Simulation summary

Li2CaThS4 in P2/m; r2SCAN; field gradient Vzz (Ca): 0.80 ×10²¹ V/m²; field gradient's asymmetry (Ca): 0.25; quadrupole coupling size (Ca): 0.788 MHz; highest NQR line (Ca): 0.168 MHz; field gradient Vzz (Th): -14.9 ×10²¹ V/m²; field gradient's asymmetry (Th): 0.99
VRh3Pt12 in #123; r2SCAN; formation energy: -0.15 eV/atom
Sr2Zn3Al in Fmmm; r2SCAN; permittivity at 633 nm (ε1): -11; permittivity at 633 nm (ε2): 4.9
RbC2N7O6 in P-1; r2SCAN with spin–orbit coupling; valence spin splitting: 0.00 meV; valence spin splitting coefficient α: 0.00 eV Å; conduction spin splitting: 0.00 meV; conduction spin splitting coefficient α: 0.00 eV Å
AlGaAs2(001) with a TaB overlayer; r2SCAN with HSE06 band edges (remark: this method failed its lab check); electron barrier: 0.91 eV; hole barrier: 0.82 eV
Y5CuTe4 in #87; r2SCAN+rVV10; density: 6.03 g/cm³; energy above competing phases: 33 meV/atom; cohesive energy: 4.89 eV/atom; states at Fermi level: 0.32 per eV per atom
Ba4Ga2O in #11; r2SCAN+rVV10; electrons per atom (filled shells, Ba 5p): 5.9; band centre from the Fermi level (filled shells, Ba 5p): -14.07 eV; electrons per atom (filled shells, Ga 4s): 1.5; band centre from the Fermi level (filled shells, Ga 4s): -5.56 eV; electrons per atom (filled shells, Ga 4p): 2.9; band centre from the Fermi level (filled shells, Ga 4p): -0.97 eV
HfSn2Se6 in C2/m; OFR2 (remark: doubtful: it includes the strain energy of another functional's geometry); formation energy: -0.71 eV/atom
Sc6SnAs2Te3 in C2/m; r2SCAN; unscreened plasma energy of free electrons: 3.15 eV; least unscreened plasma energy over polarisations: 2.49 eV; lowest plasmon: 16.45 eV; sunlight absorbed by an opaque piece: 60 %; daylight through a 10 nm film: 42 %; width of hyperbolic range: 0.00 eV
NpIClF in #160; r2SCAN+rVV10; electron mass (in the ab plane): 35 m_e
Ca5Ga6O14 in #36, Ga vacancy defect, Wyckoff site 8b, x = 0.24, y = 0.1, z = 0.27; r2SCAN with HSE06 band edges; zero phonon line (electron capture at charge -2): 2.49 eV; relaxation energy (electron capture at charge -2): 1.36 eV; mean phonon energy (electron capture at charge -2): 49 meV; lower bound on the Huang Rhys factor (electron capture at charge -2): 28.0; classical barrier to nonradiative capture (electron capture at charge -2): 0.23 eV; emission peak if radiative (electron capture at charge -2): 1.13 eV
Fe4CuZn4 in #139; r2SCAN; log moment slope with log volume: 0.56
NaDySe2 in R-3m; HSE06 (remark: 4f levels left out); theoretical band gap: 2.62 eV
LaTi2Al20 in #227; B3LYP; Debye temperature: 564 K
YMg14Ni in #38; r2SCAN; mean Bader basin volume (Y): 21.1 Å³; mean Bader basin volume (Mg): 18.3 Å³; mean Bader basin volume (Ni): 52.6 Å³
Ba2Au3Bi in #69; r2SCAN; states at the Fermi level per eV per atom of its element (Ba 5d): 0.36; states at the Fermi level per eV per atom of its element (Au 5d): 0.064; states at the Fermi level per eV per atom of its element (Bi 6s): 0.013; states at the Fermi level per eV per atom of its element (Bi 6p): 0.45
Ag2ZnBe3Al2Te8 in #1; r2SCAN+rVV10; formation energy: -0.42 eV/atom
Li2CeP2 in #164; r2SCAN; electron mass (in the ab plane): 29 m_e; electron mass (along c): 19 m_e
Ca2Cu4SbAs3 in #115; r2SCAN; formation energy: -0.53 eV/atom
Cu2GeS3 in #44, uniaxial [010] strain of -0.75%; PBEsol (remark: without LO-TO splitting); highest zone-center phonon frequency: 390 cm-1
YFeCoB2 in #119; r2SCAN; permittivity at 633 nm (ε1): 1.7; permittivity at 633 nm (ε2): 14
AgSiF5 in #15; r2SCAN; elastic constant (C46): 1.8 GPa
Ca3ZrZn4 in #123; r2SCAN; interband ε2 (0.5 eV): 50; interband ε2 (0.75 eV): 46; interband ε2 (1 eV): 36; interband ε2 (1.25 eV): 23; interband ε2 (1.5 eV): 14; interband ε2 (2 eV): 9.8
2H-NbS2, (0001) biaxial strain, ε = +2.25%; rev-vdW-DF2; density of states within about 0.2 eV of the Fermi level: 0.990 states/eV per atom; energy relative to the unstrained cell: 13.09 meV/atom; mean in-plane stress, positive in tension: 4.953 GPa
Na2LiY3Se6 in #12; r2SCAN+rVV10; electron mass (along a): 0.45 m_e; electron mass (along b): 0.45 m_e; electron mass (normal to the ab plane): 0.64 m_e
HfTaSi in Fmmm, neutral Hf vacancy, Hf-rich; r2SCAN; formation energy: 3.05 eV
Be2SnGeAs4 in #82, Al atom occupying a Be lattice site, 2c site at fractional coordinates (0, 0.5, 0.25), growth optimized for forming this defect; r2SCAN with HSE06 band edges; formation energy with Fermi level in mid gap: 0.42 eV
Ni6AlSb in #123; r2SCAN; quadrupole coupling size (Sb): 57.0 MHz; highest NQR line (Sb): 17.1 MHz
zinc-blende GaP in #216, Te atom occupying a P lattice site neighboring a Ga vacancy defect; HSE06 (remark: v_Ga can rearrange into a lower defect); binding energy (positive if they attract) (Te_P(+1) + v_Ga(0) → Te_P–v_Ga(+1)): 0.98 eV; binding energy (positive if they attract) (Te_P(+1) + v_Ga(-1) → Te_P–v_Ga(0)): 1.33 eV; binding energy (positive if they attract) (Te_P(+1) + v_Ga(-2) → Te_P–v_Ga(-1)): 1.61 eV; binding energy (positive if they attract) (Te_P(+1) + v_Ga(-3) → Te_P–v_Ga(-2)): 1.90 eV
CaNiAs2 in Cmcm; r2SCAN; shear modulus: 31.0 GPa; Young's modulus: 82.9 GPa; Poisson ratio: 0.34; density: 5.52 g/cm³; hydrostatic bulk modulus: 84.0 GPa; universal anisotropy index: 0.55
CaPu2F11 in #72; r2SCAN+U; density: 5.25 g/cm³
Mg2ZnIn8 in #123; r2SCAN; electrons per atom (filled shells, Zn 3d): 10; band centre from the Fermi level (filled shells, Zn 3d): -7.78 eV; electrons per atom (filled shells, In 5s): 1.3; band centre from the Fermi level (filled shells, In 5s): -5.02 eV; electrons per atom (filled shells, In 5p): 2.1; band centre from the Fermi level (filled shells, In 5p): -3.43 eV